Computed values

* Co₂Ca₂N₃ (space group C2/m, monoclinic), external pressure of 20 GPa: PBEsol+DMFT γel 15.141 mJ/(mol K²)
* Zn₁₃Ca (space group Fm3̄c, cubic): r2SCAN Cv (T = 50 K) 122 J/(mol K), Cv (T = 100 K) 248 J/(mol K), Cv (T = 200 K) 318 J/(mol K), Cv (T = 298 K) 335 J/(mol K), Cv (T = 600 K) 346 J/(mol K), Cv (T = 1000 K) 347 J/(mol K)
* Pd2PtZn3 (space group P4/mmm): r2SCAN ΔE_hull 6 meV per atom, cohesion energy 3.66 eV/atom, density of states at the Fermi energy 0.19 per eV per atom, bare electronic specific heat coefficient γ 2.64 mJ/(mol K²), crystallographic density Dx 11.94 g/cm^3, formation energy per atom including spin-orbit coupling -0.596 eV/atom
* Ca5Ni2Sb (space group I4/mcm): r2SCAN, harmonic, at constant volume r2SCAN harmonic phonon heat capacity at 298 K 192.0 J/(mol K)
* Ga₂PtIrCa (space group P4/nmm, tetragonal): r2SCAN ΔE_hull 0.0 meV per atom, cohesion energy 4.94 eV/atom, density of states at the Fermi energy 0.37 per eV per atom, bare electronic specific heat coefficient γ 4.35 mJ/(mol K²), crystallographic density Dx 10.18 g/cm^3, formation energy per atom including spin-orbit coupling -0.806 eV/atom
* ScV2O6 (space group Cm): r2SCAN+U vibrational entropy S_vib at T = 50 K 10.8 J/(mol K), vibrational entropy S_vib at T = 100 K 37.8 J/(mol K), vibrational entropy S_vib at T = 200 K 103.5 J/(mol K), vibrational entropy S_vib at T = 298 K 162.0 J/(mol K), vibrational entropy S_vib at T = 600 K 292.5 J/(mol K), vibrational entropy S_vib at T = 1000 K 400.5 J/(mol K)
* ZnAuCo₂Ba₄ (space group P6̄m2, hexagonal): PBEsol+DMFT γel 43.448 mJ/(mol K²)
* RhPdCoS₄ (space group Imma, orthorhombic): r2SCAN ΔE_hull 45 meV per atom, cohesion energy 4.23 eV/atom, density of states at the Fermi energy 0.50 per eV per atom, bare electronic specific heat coefficient γ 8.19 mJ/(mol K²), crystallographic density Dx 5.72 g/cm^3